Task: estimate the MACE-MPA-0 (machine-learned potential) result for tetragonal EuO6SrTi2 in I-42m, no. 121.
Answer: cell volume 244.6 Å³ and number of formula units Z 2

Q: What does r2SCAN meta-GGA give for tetragonal CuSi2Zr in P4/nmm, no. 129?
A: The cell volume is 123.7 Å³ and the number of formula units Z is 2.

Q: What does PET-OMat-S (machine-learned potential) give for tetragonal C4In4Th in I4/m, no. 87?
A: The cell volume (18 atoms) is 299.6 Å³.

Task: estimate the r2SCAN meta-GGA result for orthorhombic CoNbP in Pnma, no. 62.
Answer: cell volume 151.9 Å³, number of formula units Z 4 and volume per atom 12.66 Å³

Q: What does rev-vdW-DF2 give for tetragonal Fe4NbSn2Zr in P4/mmm, no. 123?
A: The cell volume is 117.4 Å³, the number of atoms in the cell is 8 and the volume per atom is 14.68 Å³.

Q: What does r²SCAN+rVV10 give for tetragonal As4Ba8H2O in I4/mmm, no. 139?
A: The cell volume (30 atoms) is 914.4 Å³.

Task: estimate the DFT (PBEsol) result for NbMo2C2 in R-3m.
Answer: cell volume (hexagonal axes, Z = 3) 176.5 Å³

Task: estimate the r2SCAN meta-GGA result for tetragonal PPtSr in I41md, no. 109.
Answer: cell volume (Z = 4) 257.0 Å³

Q: What does r2SCAN meta-GGA give for triclinic O7Sc2Si2 in P-1, no. 2?
A: The cell volume is 231.9 Å³, the number of atoms in the cell is 22 and the volume per atom is 10.54 Å³.

Q: What does HSE06 hybrid DFT give for rhombohedral BaF6Re in R-3, no. 148?
A: The cell volume (hexagonal axes, 24 atoms) is 558.9 Å³.

Task: estimate the r2SCAN meta-GGA result for orthorhombic CaO4Sc2 in Cmcm, no. 63.
Answer: cell volume (28 atoms) 331.4 Å³

Task: estimate the r2SCAN meta-GGA result for tetragonal CoIrMn6 in P4/mmm, no. 123.
Answer: cell volume 87.33 Å³ and number of formula units Z 1

Q: What does r2SCAN meta-GGA give for cubic N4TiZr3 in Pm-3m, no. 221?
A: The cell volume is 92.20 Å³, the number of formula units Z is 1 and the volume per atom is 11.52 Å³.

Q: What does r²SCAN+rVV10 give for rhombohedral Bi2ScSr in R-3m, no. 166?
A: The cell volume (hexagonal axes, 12 atoms) is 387.7 Å³.

Task: estimate the r2SCAN meta-GGA result for orthorhombic Pt2TiW in Cmmm, no. 65.
Answer: cell volume 121.8 Å³ and number of atoms in the cell 8

Q: What does r2SCAN meta-GGA give for hexagonal Mo15S19 in P63/m, no. 176?
A: The cell volume (Z = 2) is 1416 Å³.

Q: What does DFT (PBE) give for monoclinic Au3H6Li2 in C2/m, no. 12?
A: The cell volume (Z = 2) is 275.5 Å³ and the volume per atom is 12.52 Å³.

Task: estimate the DFT (PBE) result for tetragonal CrCuKN2 in P-4m2, no. 115.
Answer: cell volume (Z = 1) 77.67 Å³

Q: What does DFT (PBEsol) give for tetragonal GaNbO4 in I-4, no. 82?
A: The cell volume (Z = 2) is 299.7 Å³.

Task: estimate the DFT (PBEsol) result for tetragonal CdMgTe2 in P-4m2, no. 115.
Answer: cell volume 135.0 Å³ and number of atoms in the cell 4

Q: What does rev-vdW-DF2 give for rhombohedral S2TaTl3 in R3m, no. 160?
A: The cell volume (hexagonal axes) is 439.7 Å³ and the number of atoms in the cell is 18.

Q: What does r2SCAN meta-GGA give for tetragonal CLi2N2 in I4/mmm, no. 139?
A: The cell volume (Z = 2) is 116.4 Å³.

Q: What does DFT (PBEsol) give for Lu2AsO2 in I4/mmm?
A: The cell volume is 166.5 Å³ and the number of atoms in the cell is 10.

Q: What does PET-MAD-S 1.6 (machine-learned potential) give for monoclinic AlMo5 in P2/m, no. 10?
A: The cell volume is 92.70 Å³ and the number of atoms in the cell is 6.